Simulation summary

Compound	Space group	Case	Functional	Remark	Result
Ga2Al4AsSb5	P3m1	Pb substituting for Al (site 2 of 4), 1 in 16	DFT-HSE06	-	theoretical ε(lowest unoccupied) − ε(highest occupied) 0.000 eV
4H-stannic sulfide	P6₃mc	Bi on the S site (site 2 of 2), 1 of 16 replaced	HSE06+D3(BJ)	-	theoretical ε(lowest unoccupied) − ε(highest occupied) 0.000 eV
W₂SSe₃	P3m1	neutral W self-interstitial, 48-site supercell	DFT-HSE06	-	theoretical ε(lowest unoccupied) − ε(highest occupied) 0.000 eV
6H-Ba₃CaRu₂O₉	-	neutral vacant O site (next to 2 Ru), 30-site supercell	DFT-r2SCAN	not the ground state; doubtful: the cells may be in different spin or electronic states, so their differences needn't come from the stated change	theoretical ε(lowest unoccupied) − ε(highest occupied) 0.050 eV; theoretical widest band gap in the vicinity of the Fermi level 0.223 eV